Calculated properties

Y2ZnSb (Amm2)
functional: r2SCAN+rVV10
cell volume V (8 atoms): 200.8 Å³
volume per atom: 25.10 Å³

Zn$_2$SeS (Cm)
functional: r²SCAN
conventional cell volume (16 atoms): 337.9 Å³

La$_3$GeS$_2$ (Immm)
functional: r2SCAN+rVV10
volume of the unit cell (Z = 2): 325.9 Å³
volume per atom: 27.16 Å³

HfPdGe (P21/m)
functional: r²SCAN
unit-cell volume (18 atoms): 301.9 Å³

Sn$_2$BaO$_5$ (Pnma)
functional: HSE
volume of the conventional unit cell: 478.1 Å³
number of formula units Z: 4

C$_{10}$H$_{34}$N$_4$Rb$_2$O$_{22}$P$_4$ (P$\bar{1}$)
functional: r2SCAN+D3(BJ)
remark: doubtful
conventional cell volume: 713.7 Å³
number of atoms in the cell: 76
volume per atom: 9.391 Å³

fluorite CdF2 (Fm-3m)
functional: GGA-PBEsol
unit-cell volume: 157.9 Å³
number of formula units Z: 4

Ni$_2$TaSi$_2$ (Fmmm)
functional: HSEsol
volume of the unit cell (20 atoms): 246.9 Å³